First-principles data

| crystal | theory | free energy of segregation to grain boundaries [eV] | segregation energy at the deepest site [eV] | volume added per dissolved atom [Å³] |
|---|---|---|---|---|
| solid solution of osmium in tungsten at a temperature of 750 K | DFT-r2SCAN | -1.251 | -1.722 | -1.646 |